Formula, Space group, Functional, Static permittivity
monoclinic SrFe3O(PO4)3, #11, r2SCAN+U and HSE06, 10.2